Computed values

Task: estimate the GGA-PBEsol result for Y2LaInO (P4/mmm, no. 123) (on the lattice of Y2ScInO).
Answer: resistivity at 300 K 22.0 μΩ cm

Task: estimate the r2SCAN+rVV10 result for FeTa2Se6 (C2/m).
Answer: largest spin moment within a sphere 2.55 μB

Task: estimate the HISS result for a (100)-oriented surface of ordered Cd0.5Zn0.5O (Pna2_1, no. 33) (8.8 Å film).
Answer: surface electron affinity 4.14 eV

Q: What does GGA-PBEsol give for a neutral Be vacancy in BeZnS2 (Pna21) (32-atom cell, from the pure elements) (remark: doubtful)?
A: The formation energy is 4.71 eV.

Q: What does HSE06 give for Sr2SmSbO6 (P21/c) (remark: 4f levels left out)?
A: The calculated band gap is 5.63 eV.

Task: estimate the r2SCAN+rVV10 result for Y3AlC3 (Pmma, no. 51).
Answer: shear modulus 55.3 GPa, Young's modulus 138 GPa, Poisson ratio 0.24, density 4.39 g/cm³, hydrostatic bulk modulus 88.1 GPa and universal anisotropy index 0.10

Task: estimate the HSE06 result for Nb6CN5 (P-3m1, no. 164).
Answer: volume 10.7 Å³/atom

Q: What does r²SCAN give for ZrIrCu (Cmcm, no. 63)?
A: The elastic constant (C11) is 271 GPa, the elastic constant (C12) is 145 GPa, the elastic constant (C13) is 159 GPa, the elastic constant (C22) is 252 GPa, the elastic constant (C23) is 140 GPa and the elastic constant (C33) is 271 GPa.

Q: What does r²SCAN give for BaZnAl (P-6m2)?
A: The interband ε2 (0.5 eV) is 19, the interband ε2 (0.75 eV) is 30, the interband ε2 (1 eV) is 34, the interband ε2 (1.25 eV) is 25, the interband ε2 (1.5 eV) is 16 and the interband ε2 (2 eV) is 6.1.

Q: What does r2SCAN+rVV10 with HSE06 band edges give for the InSb (110)/MoO3 (100) interface?
A: The valence offset (film less substrate) is 2.97 eV.

Q: What does r²SCAN give for Pd3CuIn4 (Im-3m, no. 229)?
A: The width of the hyperbolic range of photon energy is 0.00 eV, the chroma C* is 6, the lightness L* is 80, the redness a* is 1, the yellowness b* is 5 and the least plasma energy over polarisations is 7.44 eV.

Q: What does r²SCAN give for Y2Cu3InGa4 (P-4m2, no. 115)?
A: The states at the Fermi level is 0.32 per eV per atom.

Q: What does r²SCAN give for Hf3As4 (I-43d, no. 220)?
A: The volume is 19.0 Å³/atom.

Q: What does PBEsol+DMFT give for NbSiC2 (Pmc21)?
A: The largest lasting moment of a d shell in the paramagnet is 0.083 μB, the largest instantaneous moment of a d shell is 1.652 μB and the mass enhancement of the quasiparticles is 1.071.

Task: estimate the r²SCAN result for Sn6H16O4P2 (P-1, no. 2) (+1.5% biaxial strain in the (100) plane).
Answer: electron effective mass 0.60 m_e

Q: What does r2SCAN+rVV10 give for Si-Ge-Se-Te glass (27 at.% Ge, 26 at.% Se and 5 at.% Te, balance Si) (remark: a learned potential made the glass)?
A: The density is 3.93 g/cm³.

Q: What does r²SCAN give for CaHgI2 (R-3m, no. 166) (+3% biaxial strain in the (11-20) plane)?
A: The energy relative to the unstrained cell is 3.768 meV/atom and the mean in-plane stress, positive in tension is 0.437 GPa.

Task: estimate the r²SCAN result for NbPd6Au5 (Cmmm).
Answer: mean Bader basin volume (Nb) 12.5 Å³, mean Bader basin volume (Pd) 15.4 Å³ and mean Bader basin volume (Au) 17.6 Å³

Task: estimate the r2SCAN+rVV10 result for Cu(NH3)Cl (I213).
Answer: field gradient Vzz (Cl) 8.88 ×10²¹ V/m², field gradient's asymmetry (Cl) 0.00, quadrupole coupling size (Cl) 17.5 MHz and highest NQR line (Cl) 8.77 MHz

Task: estimate the r2SCAN+rVV10 result for Co2MnSi (110)/La3TaO7 (001) (remark: this method failed a lab check: work of separation).
Answer: work of separation 1.38 J/m²

Q: What does r²SCAN give for Ti2Nb2Ir (I4/mmm)?
A: The mean Bader charge (Ti) is 1.20 e, the mean Bader charge (Nb) is -0.30 e and the mean Bader charge (Ir) is -1.81 e.

Task: estimate the r²SCAN result for Ni3Pd2AuSe8 (R3m, no. 160).
Answer: magnetisation 0.054 T and spin polarisation at Fermi level 36 %

Task: estimate the r²SCAN result for Sc4Fe3RuIn4 (Imm2, no. 44) (remark: doubtful: the cell isn't fully relaxed).
Answer: density of states within about 0.4 eV of the Fermi level 0.548 states/eV per atom, spin polarisation near the Fermi level -40.16 %, largest spin moment on one atom 2.616 μB and energy of mixing from ScRuIn and ScFeIn in the I4mm structure 5.420 meV/atom

Q: What does HSE06 give for the phosphorus–vacancy complex (P_N–v_Ga) in wurtzite gallium(III) nitride (remark: P_N–v_Ga can rearrange into a lower defect)?
A: The binding energy (positive if they attract) (Fermi level at mid-gap) is 2.50 eV and the binding energy (positive if they attract) (Fermi level at the conduction band's bottom) is 1.23 eV.